Computed values

Within DFT-HSE06, Si$_{0.55}$Ta$_{0.45}$O$_{2.23}$ glass (remark: a learned potential made the glass) is found to have a theoretical energy gap including band tails of 5.136 eV.
O-In glass (40 at.% In, balance O) was studied in DFT-HSE06 (remark: a learned potential made the glass), where its theoretical gap including band-tail states equals 2.12 eV.
Si$_{0.78}$Mg$_{0.15}$Y$_{0.07}$O$_{1.81}$ glass was studied in DFT-HSE06 (remark: a learned potential made the glass), where its theoretical energy gap including band tails equals 5.780 eV.
amorphous Al46Si45Sr9 oxynitride with 8% N was studied in DFT-HSE06 (remark: a learned potential made the glass), where its theoretical energy gap including band tails equals 4.970 eV.
Within DFT-HSE06, Mg$_{0.43}$Al$_{0.3}$Si$_{0.27}$O$_{1.42}$ glass (remark: a learned potential made the glass) is found to have a theoretical energy gap including band tails of 5.097 eV.
amorphous Al58Si42 oxynitride with 24% N was studied in DFT-HSE06 (remark: a learned potential made the glass), where its theoretical energy gap including band tails equals 4.363 eV.
Within DFT-HSE06, Al$_{0.38}$Mg$_{0.32}$La$_{0.21}$Si$_{0.09}$O$_{1.39}$ glass (remark: a learned potential made the glass) is found to have a theoretical energy gap including band tails of 5.130 eV.
Within DFT-HSE06, silicon titanium oxynitride glass (Si$_{0.92}$Ti$_{0.08}$O$_{1.15}$N$_{0.567}$) (remark: a learned potential made the glass) is found to have a theoretical energy gap including band tails of 3.488 eV.
Within DFT-HSE06, amorphous Si39Sc29Al26Y6 oxide (remark: a learned potential made the glass) is found to have a theoretical energy gap including band tails of 5.535 eV.
Within DFT-HSE06, melt-quenched amorphous SiO$_{2}$–Al$_{2}$O$_{3}$–La$_{2}$O$_{3}$ (88.3 mol% SiO$_{2}$, 7.8 mol% Al$_{2}$O$_{3}$, 3.9 mol% La$_{2}$O$_{3}$) (remark: a learned potential made the glass) is found to have a theoretical energy gap including band tails of 5.785 eV.